Compound	Space group	Theory	Remark	Result
SrSi on SiGe(001)	-	r2SCAN	-	γ_int 0.173 J m⁻²
BiPdDy	F-43m	r2SCAN	4f levels left out	energy above the ground-state hull 0.0 meV/atom; calculated density 10.71 g/cm^3; formation energy with SOC -1.033 eV atom⁻¹
CoBaTe2O8	C2/m	r2SCAN+U	-	single-crystal elastic constant C44 23.4 GPa; single-crystal elastic constant C55 27.9 GPa; single-crystal elastic constant C66 14.0 GPa; single-crystal elastic constant C15 -16.8 GPa; single-crystal elastic constant C25 -5.8 GPa; single-crystal elastic constant C35 -9.9 GPa
Hf2WSi2	P4/mbm	r2SCAN	-	DOS at the Fermi level 0.25 per eV per atom